Computed values

We ran r2SCAN on Pd4AgAu (space group P2/c) and found that its total magnetic moment is 0.51 μB per formula unit.

We ran PBEsol on ScMgPtIn (space group F4̄3m, no. 216) and found that its total magnetic moment is 0.00 μB per formula unit.

We ran r2SCAN on TaVSn2Sb2 (space group F222) and found that its total magnetic moment is 0.00 μB per formula unit.

We ran PBE+U on Y₃PbVO₈ (space group Cmcm, no. 63) and found that its total magnetic moment is 0.00 μB per formula unit.

When FeSc2RuTe6 (space group R-3) is calculated with r2SCAN+rVV10, the total magnetic moment is 0.00 μB per formula unit.

We ran PBE+U on Sb₆CrP₂O₁₆ (space group C2, no. 5) (remark: another spin order may be lower) and found that its total magnetic moment is 2.0 μB per formula unit.

We ran r2SCAN on LaTh₄As₅ (space group C2/m, no. 12) and found that its total magnetic moment is 0.00 μB per formula unit.

When LiSrGaN₂ (space group C2/m, no. 12) is calculated with r2SCAN, the total magnetic moment is 0.00 μB per formula unit.

When TbIrSi (space group Pnma, no. 62) is calculated with r2SCAN (remark: 4f moments left out), the total magnetic moment is 0.00 μB per formula unit.

When AlB2-type MnB2 (space group P6/mmm) is calculated with PBEsol (remark: not the ground state), the total magnetic moment is 1.72 μB per formula unit.